DFT results

Y2Ti2O5Te2 in I4/mmm by r2SCAN+rVV10 → tellurium electric field gradient (V_zz) 6.91 ×10²¹ V/m², EFG asymmetry (Te) 0.00
Cu5HgSn2Te4Se4(001) surface in P-42m by DFT-r2SCAN → surface energy 0.39 J/m²
Ru5Al4Sn in P4/mmm by DFT-r2SCAN → real dielectric function ε_1(633 nm) 2.0, optical dielectric constant (imaginary part, 633 nm) 5.6
Ni5Pt6Zn in Cmmm by DFT-r2SCAN → cell volume per atom 13.3 Å^3/atom
wolframite InTaO4(010) surface in P2/c, top layer 2 O, then In, from the bulk band edges by DFT-HSE06 → surface electron affinity χ 2.66 eV
perovskite CaHfS3, holes in the valence band by HSE06 + spin-orbit coupling → S (900 K, doping 1e+18 cm⁻³) 638 uV/K, S (900 K, doping 1e+19 cm⁻³) 441 uV/K, S (900 K, doping 1e+20 cm⁻³) 259 uV/K, S (900 K, doping 1e+21 cm⁻³) 125 uV/K
Mg3Rh3CuZn2 in P-62m by DFT-r2SCAN → magnesium electric field gradient (V_zz) 0.60 ×10²¹ V/m², EFG asymmetry (Mg) 0.88, Mg quadrupolar coupling magnitude 2.88 MHz, highest NQR transition frequency for Mg 0.776 MHz, rhodium electric field gradient (V_zz) -10.2 ×10²¹ V/m², EFG asymmetry (Rh) 0.03
CsRbTe2 in Pmc21 by DFT-r2SCAN → static dielectric constant ε_0 8.4
Sr3Al2Si2 in Immm by HSE06 + spin-orbit coupling → Seebeck coefficient S_c of the undoped material at 300 K -12 uV/K, Seebeck coefficient S_c of the undoped material at 600 K -27 uV/K, Seebeck coefficient S_c of the undoped material at 900 K -43 uV/K
Na2MoO4 in Fd-3m, at 600 K by DFT-r2SCAN → median mean free path of heat-carrying phonons 4.2 nm, median v_g (heat carriers) 2.6 km/s, median phonon lifetime (heat-carrying modes) 1.5 ps
Pm-3m NiAl(110) on P21/m Bi2In4S9(001) by r2SCAN+rVV10 → minimum distance across the interface d_min 2.35 Å, interfacial dipole shift 0.25 eV
AgBiF4 in P4/mmm, antisite silver on the bismuth sublattice (Ag_Bi) by DFT-HSE06 (remark: further charges may be stable) → E(-1/-2) - E_VBM 0.94 eV, E_CBM - E(-1/-2) 2.87 eV
LaAuSnTe3 in P21/m by r2SCAN+rVV10 → shortest Au–Te distance 2.83 Å, shortest Sn–Te distance 3.03 Å, shortest La–Te distance 3.26 Å
PdSi3P2 in P1 by DFT-r2SCAN → average high-frequency dielectric constant ε_∞ 20.57
CaRhAl5 in P4/mmm by DFT-r2SCAN → formation enthalpy -0.50 eV atom⁻¹
CsSbS2 in R-3m by rSCAN → computed energy gap 0.91 eV
Mo2PN4 in Fd-3m by r2SCAN+rVV10 → density ρ 6.77 g/cm^3, cohesive energy (E_coh) 5.57 eV atom⁻¹, density of states at the Fermi level 0.362 per eV per atom
KLi6TaO6 in R-3m, at a temperature of 300 K by DFT-r2SCAN → size of cubic forces relative to harmonic forces in per cent for classical thermal motion 20, four-phonon scattering as a percentage of all scattering of heat-carrying phonons 9, Wigner coherence term as a percentage of total κ_L 7
KTl2Pb2Br7 in Imm2 by r2SCAN+rVV10 → shortest Pb–Br distance 2.84 Å, shortest Tl–Br distance 3.23 Å, shortest K–Br distance 3.38 Å
HgCd2S3 in Cmc21, (010) surface, ending in HgCd2S3 over HgCd2S3 by r2SCAN+rVV10 → change in distance of the outermost S atoms from the slab midplane on relaxation 0.18 Å, change in distance of the outermost Hg atoms from the slab midplane on relaxation -0.59 Å, change in distance of the outermost Cd atoms from the slab midplane on relaxation -0.60 Å
Cu3VTe2Se2 in Cmm2 by DFT-r2SCAN → static dielectric constant ε_0 9.6
MgGe(BO3)2 in R-3 by DFT-HSE06 → computed energy gap 6.60 eV
FeHC5O4 in C2/m by DFT-r2SCAN → shear modulus G 28.8 GPa, Young's modulus 75.3 GPa, Poisson's ratio ν 0.31, density ρ 2.70 g/cm^3, bulk modulus of elasticity 45.2 GPa, universal anisotropy index A^U 4.8
ZnAl2Te2Se2 in P1 by r2SCAN+rVV10 → square root of the per-axis mean-square displacement (MSD) of Zn at 298 K 0.118 Å, square root of the per-axis mean-square displacement (MSD) of Al at 298 K 0.105 Å, square root of the per-axis mean-square displacement (MSD) of Te at 298 K 0.103 Å, square root of the per-axis mean-square displacement (MSD) of Se at 298 K 0.104 Å